Computed values

Formula; Symmetry; Case; Functional; Remark; Result
F4̄3m BP(110) covered by I4̄2m Ag₂ZnSnS₄(001); -; -; r²SCAN+rVV10; -; "work of separation W_sep 0.565 J/m2; smallest cross-interface atomic separation 2.34 Å; potential step due to the interface dipole 0.0106 eV"
BaMg₂Se₃; No. 71; temperature: 600 K; r²SCAN+rVV10; -; "upper cut-off frequency enclosing 50% of the integrated spectral thermal conductivity κ(ω) 52 cm^-1; upper cut-off frequency enclosing 90% of the integrated spectral thermal conductivity κ(ω) 164 cm^-1"
lead diselenide; No. 205; -; r²SCAN and r²SCAN+rVV10; -; "high-frequency dielectric constant ε∞ 11.2; vibrational part of the static dielectric constant 13.0; index of refraction 3.35; birefringence 0.000; normal-incidence reflectance below the band gap 0.292; clamped-ion polarisability 17.1 Å³ per formula unit"
LiCd3; P63/mmc; -; r2SCAN; -; PDOS(EF) of cadmium 4d orbitals per eV per atom of Cd 0.004
zinc-blende boron monophosphide; No. 216; -0.8% uniaxial deformation along [001]; PET-MAD-S 1.6 (machine-learned potential); -; lowest optical phonon frequency at Γ (imaginary shown as negative) 807.6 cm^-1
In₂La₃Mg; No. 123; -; r2SCAN; -; "interband ε2 at 0.5 eV 27; interband ε2 at 0.75 eV 33; interband ε2 at 1 eV 45; interband ε2 at 1.25 eV 40; interband ε2 at 1.5 eV 29; interband ε2 at 2 eV 22"
molybdenum sulfoselenide; No. 164; S-on-Mo antisite defect (SMo), growth conditions giving the lowest defect formation energy; r²SCAN+rVV10 with HSE06 band edges; further charges may be stable; "formation energy at the VBM for charge state +2 4.35 eV; formation energy at the VBM for charge state +1 4.02 eV; formation energy at the VBM for charge state 0 3.78 eV; formation energy at the VBM for charge state -1 4.49 eV; formation energy at the VBM for charge state -2 5.71 eV"
BNi₈Si₂; No. 12; -; r2SCAN; -; "L* (CIELAB colour) 77; color coordinate a* 3; colour coordinate b* 4; chroma C* 5"
swedenborgite Be₄NaO₇Sb; -; mobile electrons; HSE06 + spin-orbit coupling; -; "maximum power factor per unit relaxation time (PF/τ) at room temperature 6.8 ×10¹⁰ W/(m K² s); maximum power factor per unit relaxation time (PF/τ) at 600 K 20 ×10¹⁰ W/(m K² s); maximum power factor per unit relaxation time (PF/τ) at 900 K 32 ×10¹⁰ W/(m K² s)"
CuN₂P; No. 122; Li replacing Cu (LiCu), equilibrated with the crystal's decomposition phases; r²SCAN with HSE06 band edges; -; "formation energy at the VBM for charge state +1 -0.02 eV; formation energy at the VBM for charge state 0 0.07 eV"
monoclinic zirconium oxide; -; N-Ti pair (NO–TiZr); HSE06; -; "ε(-/2-) − Ev 4.09 eV; Ec − ε(-/2-) 1.11 eV"
MnSc₄; No. 12; double counting: fixed, bands: r2scan, kelvin: 600; r²SCAN+DMFT at 600 K with a fixed double counting; -; magnetic-ion character at the poorer band edge in DMFT, set to 0 if gapless or if a wide band determines the gap 0.00 %
ZrRu/ZnSe(001) contact; -; -; r2SCAN; -; interface energy E_int 0.53 J/m2
BaNiSi; No. 64; -; r2SCAN; -; "mean net atomic charge of Ba from Bader analysis 1.22 e; mean net atomic charge of Ni from Bader analysis -0.82 e; mean net atomic charge of Si from Bader analysis -0.40 e"
As₂Mg₂Sn; No. 164; -; HSE06 with spin-orbit coupling; -; "minimum direct gap minus fundamental gap from HSE06 with spin-orbit coupling 0.00 eV; spin–orbit lowering of the HSE06 gap Eg 0.04 eV"
CaTi(BO3)2; R-3; -; HSEsol; -; "calculated lowest direct bandgap 5.04 eV; ρ 3.35 g cm⁻³; energy relative to competing phases 27 meV atom⁻¹"
Ga₄LaPd₆; No. 187; (101̄0) surface, half a layer of La termination above 2 Pd; r2SCAN; -; work function 3.31 eV
HHf₃N₄; No. 99; -; r2SCAN; -; "ρ 11.09 g cm⁻³; energy relative to competing phases 140 meV atom⁻¹; cohesion energy 6.58 eV/atom; N(EF) 0.12 per eV per atom"
HgPuRh; No. 63; -; r2SCAN; -; ρλ along the worst axis 37.4 ×10⁻¹⁶ Ω m²
Ce2Pd2In; P4/mbm; -; r2SCAN; -; "cohesion energy 4.51 eV/atom; ρ 8.57 g cm⁻³"
FrI₆U; No. 5; -; r²SCAN+U; -; "electron occupation of the 6d subshell per uranium atom 2.7; electron occupation of the 5f subshell per uranium atom 2.8; uranium 5f band centre (filled states only, valence band top at zero) -1.08 eV; electron occupation of the 5p subshell per iodine atom 5.2; iodine 5p band centre (filled states only, valence band top at zero) -1.33 eV"
gold dichloride; No. 2; -; r²SCAN+rVV10; -; "electron mass in a direction 19° away from the perpendicular to the b–c plane 0.68 m_0; electron effective mass at 18° from the c axis 1.2 m_0; electron effective mass m* parallel to the reciprocal axis b* 8.6 m_0"
Be₂CuGaSe₄; No. 121; -; r2SCAN; -; "no 2.634; refractive index nc (E ∥ c) 2.649"
Ca₂LaMg; No. 139; -; r2SCAN; metallic, and in good metals electrons carry most of the heat; "K/μ 1.50; longitudinal sound velocity 4.08 km s⁻¹; transverse acoustic velocity 2.43 km s⁻¹; Debye velocity 2.69 km s⁻¹; Debye temperature 240 K; minimum lattice thermal conductivity 0.45 W/m-K"
O₅PVZn; No. 15; -; r²SCAN+U; -; magnetization M 0.00 μ_B/atom
LiFeIr3Al; P-6; neutral Fe vacancy; r2SCAN; -; vacancy-induced change in total magnetic moment -3.49 Bohr magnetons
CaNb2F12; C2; holes; HSE06 + spin-orbit coupling; The holes are so heavy that they may hop rather than move in bands, which the calculation assumes; "Seebeck coefficient at 600 K and a carrier concentration of 1e+18 cm⁻³ 929 μV/K; Seebeck coefficient at 600 K and a carrier concentration of 1e+19 cm⁻³ 731 μV/K; Seebeck coefficient at 600 K and a carrier concentration of 1e+20 cm⁻³ 533 μV/K; Seebeck coefficient at 600 K and a carrier concentration of 1e+21 cm⁻³ 336 μV/K"
Ca₄N₂S; No. 63; -; r²SCAN + spin-orbit coupling; -; thermopower of the undoped material at 900 K assuming DOS-proportional scattering -724 μV/K
Cs2PdCdBr6; I4/mmm; -; PBEsol; without LO-TO splitting; maximum zone-center phonon frequency (no LO-TO splitting) 236 cm^-1
HgMg₂S₃; No. 43; Hg-on-Mg antisite defect (HgMg), on the 16b lattice site at 0.0, 0.17, 0.5; DD-RSH-CAM; -; "ε(2+/0) − Ev 0.65 eV; Ec − ε(2+/0) 2.84 eV"
InLiO₆Si₂; No. 21; -; LDA; doubtful: it includes the strain energy of another functional's geometry; formation energy per atom -2.59 eV/atom
ordered Hf₀.₄Zr₀.₆; No. 15; -; r2SCAN; -; ρλ along the worst axis 20.4 ×10⁻¹⁶ Ω m²